Computed values

Compound  Space group  Method  Unit cell volume [Å³]  Number of formula units Z
Al4As3P  P-43m  PBE+D3(BJ)  176.7  1